DFT results

With r²SCAN+rVV10, we obtain for ZnSnSiO5 (P1, No. 1) a unit-cell volume (Z = 4) of 356.5 Å³. With DFT-PBEsol, we obtain for Rb(H2SeO3)(HSeO3) (P2_12_12_1, No. 19) a volume of the unit cell (Z = 4) of 658.1 Å³. With DFT-PBE, we obtain for half-Heusler TiPtSn (F-43m, No. 216) a unit cell volume of 241.2 Å³ and a number of atoms in the cell of 12. Calculations on Na4Cd3ZnF12 (R3, No. 146) with DFT-r2SCAN yield a unit cell volume (hexagonal axes) of 819.6 Å³ and a number of atoms in the cell of 60. With WC, we obtain for AuZn3 (P-6m2) a volume of the unit cell of 59.16 Å³ and a number of atoms in the cell of 4. With DFT-PBEsol, we obtain for V4Fe4BiAs3 (P-43m, No. 215) a volume of the unit cell of 170.6 Å³ and a number of atoms in the cell of 12. Calculations on NaCl-type rubidium hydride with DFT-PBEsol yield a volume of the conventional unit cell (8 atoms) of 208.2 Å³. Calculations on MnPt2Al (Fm-3m) with DFT-PBE yield a unit cell volume of 237.8 Å³ and a number of atoms in the cell of 16. Calculations on HfGeS3 (R3c, No. 161) with r²SCAN+rVV10 yield a volume of the unit cell (hexagonal axes) of 651.9 Å³ and a number of atoms in the cell of 30. Calculations on Ba2LaTaO6 (R-3, No. 148) with MACE-MPA-0 (machine-learned potential) yield a volume of the unit cell (hexagonal axes, 30 atoms) of 498.5 Å³ and a volume per atom of 16.62 Å³. Calculations on Hg2SSe (Pmn2_1, No. 31) with Stillinger-Weber (force field) yield a unit-cell volume of 212.5 Å³ and a number of atoms in the cell of 8. Calculations on Mg2AgIn (P4/mmm, No. 123) with DFT-r2SCAN yield a unit-cell volume of 81.32 Å³ and a number of atoms in the cell of 4.